DFT results

Q: What does r2SCAN give for AgRh3Y4 in P4/mmm, #123?
A: The lightness (L*) is 73, the CIELAB a* is 8, the b* (CIELAB color) is 13 and the C* is 15.

Q: What does r2SCAN with the gap of HSE06, with independent particles give for MgCdSi2As4 in I-4?
A: The k (film, λ = 193 nm) is 2.47, the n_film(193 nm) is 1.65 and the absorber thickness for OD = 3 at λ = 193 nm is 43 nm.